Simulation summary

compound	space group	functional	energy above hull [meV/atom]	cohesive energy [eV/atom]	states at Fermi level [per eV per atom]	unenhanced Sommerfeld coefficient [mJ/(mol K²)]	density [g/cm³]	formation energy with spin-orbit coupling [eV/atom]
orthorhombic Cr-Fe-Ir compound CrFe₁₄Ir	#65	r2SCAN meta-GGA	14	4.78	0.49	18.2	8.85	-0.034